Calculated properties

When GaGeAsTe (space group R3m) (temperature: 300, bands: hse06, carriers: electrons, doping: 19) is calculated with AMSET without the carriers' screening of phonons (r2SCAN's bands fitted to HSE06's, with spin-orbit coupling), the n-type carrier mobility at room temperature computed with AMSET is 2600 cm2/V·s, the AMSET-calculated n-type mobility at room temperature along the axis with the second-highest mobility is 3030 cm2/V·s, the POP share of the total electron scattering rate at room temperature (pure crystal) is 76 %, the polar optical phonon scattering rate of electrons in the pure crystal at room temperature is 3.4 per ps, the μ_e (n = 10¹⁹ cm⁻³, 300 K, AMSET) is 533 cm2/V·s and the electrical conductivity σ calculated with AMSET for 10¹⁹ cm⁻³ electron doping at room temperature is 855 S/cm.